Simulation summary

r2SCAN+U predicts that layered LiCoO2 [R-3m] (temperature: 300) has a Γ_4ph/Γ_total of heat-carrying phonons at 300 K (r2SCAN+U, BTE) of 15 % and a thermal-conductivity-weighted median phonon mean free path Λ50 at 300 K (Boltzmann transport, r2SCAN with Hubbard U) of 29.4 nm.